With r²SCAN+U, we obtain for ilmenite-type NiTiO3 (absolute temperature 600 K) a cubic forces at classical thermal displacements percent of harmonic of 20, a four phonon percent of heat carrying phonons scattering of 9 and a tunnelling percent of conductivity of 13.

Calculations on Cu2NiMn3O8 (R-3m) (at 300 K) with r²SCAN+U yield a cubic forces at classical thermal displacements percent of harmonic of 17, a four phonon percent of heat carrying phonons scattering of 5 and a tunnelling percent of conductivity of 9.